vdW-DF3-opt2 gives monoclinic GeSe3Si (C2/m) a magnetic moment of 0.00 μB/formula unit.
r2SCAN meta-GGA gives tetragonal calcium selenide (CaSe2) (I4/mcm) a magnetic moment of 0.00 μB/formula unit.
r2SCAN meta-GGA predicts that Zr10MnSb5 (I422) has a magnetic moment of 0.00 μB/formula unit.
r2SCAN meta-GGA gives triclinic Zr5Mn7 intermetallic (P-1) a magnetic moment of 0.00 μB/formula unit.